Simulation summary

r2SCAN predicts that Mg2SiO4 (space group Fd-3m) has an electronic contribution to the dielectric constant from r2SCAN of 2.90.

r2SCAN gives La2O2(CN2) (space group P-3m1) an electronic contribution to the dielectric constant from r2SCAN of 3.96.

r2SCAN predicts that RhBO3 (space group P6322) has an electronic contribution to the dielectric constant from r2SCAN of 7.79.

r2SCAN gives RbI2O5F (space group Pc) an electronic contribution to the dielectric constant from r2SCAN of 3.12.

r2SCAN gives Tl2MgS2 (space group P-3m1) an electronic contribution to the dielectric constant from r2SCAN of 7.20.

r2SCAN predicts that LiGaGeSe4 (space group I-4) has an electronic contribution to the dielectric constant from r2SCAN of 5.97.

r2SCAN gives Cs2ZnSiO4 (space group Cm) an electronic contribution to the dielectric constant from r2SCAN of 3.12.

r2SCAN gives Sr4SnW2O12 (space group R-3) an electronic contribution to the dielectric constant from r2SCAN of 4.17.

r2SCAN gives PbCuScS3 (space group Cmcm) an electronic contribution to the dielectric constant from r2SCAN of 10.22.

r2SCAN gives KSbS2 (space group C2/c) an electronic contribution to the dielectric constant from r2SCAN of 4.90.

r2SCAN gives K2HgI2F2 (space group I4/mmm) an electronic contribution to the dielectric constant from r2SCAN of 3.43.

r2SCAN gives Al3PS3 (space group Pm) an electronic contribution to the dielectric constant from r2SCAN of 5.25.

r2SCAN gives LiBiSe2 (space group R-3m) an electronic contribution to the dielectric constant from r2SCAN of 10.59.

r2SCAN gives SrHfN2 (space group P4/nmm) an electronic contribution to the dielectric constant from r2SCAN of 5.98.

r2SCAN predicts that GaAl4Sb5O20 (space group Cmmm) has an electronic contribution to the dielectric constant from r2SCAN of 3.76.

r2SCAN predicts that LiSi5BO12 (space group P2) has an electronic contribution to the dielectric constant from r2SCAN of 2.02.

r2SCAN predicts that Cs2CaCl4 (space group Pbam) has an electronic contribution to the dielectric constant from r2SCAN of 2.51.

r2SCAN gives Li2MgZrS4 (space group C2/m) an electronic contribution to the dielectric constant from r2SCAN of 6.51.

r2SCAN predicts that BaHgO2 (space group R-3m) has an electronic contribution to the dielectric constant from r2SCAN of 3.42.

r2SCAN predicts that Na2TiO3 (space group C2/c) has an electronic contribution to the dielectric constant from r2SCAN of 3.09.

r2SCAN predicts that CsCuO2 (space group Cmcm) has an electronic contribution to the dielectric constant from r2SCAN of 3.64.

r2SCAN gives LiAsTe2 (space group Cc) an electronic contribution to the dielectric constant from r2SCAN of 18.98.

r2SCAN predicts that γ-CuBr has an electronic contribution to the dielectric constant from r2SCAN of 5.10. Measurements on it find an electronic permittivity of 4.4.

r2SCAN predicts that RbGaSbH (space group P3m1) has an electronic contribution to the dielectric constant from r2SCAN of 8.14.